| compound | symmetry | theory | unit cell volume (10 atoms) [Å³] |
|---|---|---|---|
| CsCuMnTe₂ | I4̄m2 | r²SCAN+rVV10 | 296.1 |